Calculated properties

Crystal	Symmetry	Case	Functional	Result
PtCo4In	P-6m2	-	DFT-r2SCAN	density of states within about 0.2 eV of the Fermi level 1.270 states/eV per atom; spin polarisation near the Fermi level -75.69 %; largest spin moment on one atom 1.947 μB
NbNi	P4/mmm	fixed VNi cell	HISS	density of states within about 0.2 eV of the Fermi level 0.404 states/eV per atom; spin polarisation near the Fermi level 14.92 %; largest spin moment on one atom 0.334 μB
U2NBiS2	P-4m2	-	SOGGA	density of states within about 0.2 eV of the Fermi level 1.635 states/eV per atom; spin polarisation near the Fermi level 68.41 %; largest spin moment on one atom 2.173 μB
Y3AlN	Pm-3m	+0.8% biaxial strain in the (111) plane	r2SCAN+rVV10	density of states within about 0.2 eV of the Fermi level 0.400 states/eV per atom; energy relative to the unstrained cell 1.802 meV/atom; mean in-plane stress, positive in tension 1.656 GPa
Ta9Nb2	C2/m	(001) face, slab thickness = 10.9 Å	DFT-PBEsol	density of states within about 0.2 eV of the Fermi level 1.312 states/eV per atom
Zr2WRu3Si3	Amm2	-	DFT-PBEsol	density of states within about 0.2 eV of the Fermi level 0.565 states/eV per atom
Cd8Al	I4/mmm	-	HSE03	density of states within about 0.2 eV of the Fermi level 0.309 states/eV per atom
MnV	Pm-3m	-	SCAN	density of states within about 0.2 eV of the Fermi level 0.253 states/eV per atom; mean Fermi velocity 6.198 10⁵ m/s
Zn2SbTe	Amm2	-	rev-vdW-DF2	density of states within about 0.2 eV of the Fermi level 0.352 states/eV per atom; mean Fermi velocity 7.778 10⁵ m/s
Sr2PtZn	Amm2	-	DFT-PBEsol	density of states within about 0.2 eV of the Fermi level 0.560 states/eV per atom; mean Fermi velocity 4.576 10⁵ m/s; shear modulus (Hill average) 19.45 GPa; Young's modulus (Hill average) 49.87 GPa; Drude plasma energy (mean over directions) 3.797 eV; resistivity times mean free path, ρλ (mean over directions) 19.32 10⁻¹⁶ Ω m²
CaAg2La	Fm-3m	-	MN12-L	density of states within about 0.2 eV of the Fermi level 0.747 states/eV per atom; mean Fermi velocity 4.372 10⁵ m/s
NbWO4	Cmmm	-	v2-sregTM	density of states within about 0.2 eV of the Fermi level 0.487 states/eV per atom
Cu2Ag2SnSb	P4mm	-	DFT-r2SCAN	density of states within about 0.2 eV of the Fermi level 0.293 states/eV per atom
V6AgNi	Pm-3	-	DFT-HSE06	density of states within about 0.2 eV of the Fermi level 0.997 states/eV per atom
MgLa2C2	I4/mmm	-	DFT-HSE06	density of states within about 0.2 eV of the Fermi level 0.384 states/eV per atom
NiAg3	Pmmm	-	DFT-HSE06	density of states within about 0.2 eV of the Fermi level 0.278 states/eV per atom; mean Fermi velocity 8.193 10⁵ m/s; shear modulus (Hill average) 25.90 GPa; Young's modulus (Hill average) 71.86 GPa; Poisson's ratio (Hill average) 0.387; longitudinal speed of sound in a polycrystal 3.746 km/s